At the r²SCAN level, La3YSc4O12 (Pm) shows a largest component of the Pockels tensor of 0.75 pm/V, a maximum electro-optic figure of merit n³r of 7.29 pm/V and a max. EO figure of merit n³r/ε_r (ε_r parallel to the field) of 0.25 pm/V.